First-principles data

Crystal, Symmetry, Theory, Result
triclinic Ba2Cu2FeF12, P-1, r2SCAN+U shifted to the HSE06 gap, computed onset above band gap 0.06 eV; onset of direct absorption at 10 per μm 0.79 eV; direct absorption at 589 nm 0.45 per μm
cubic Rb2TlRhCl6, Fm-3m, r2SCAN+rVV10, formation energy -1.5 eV/atom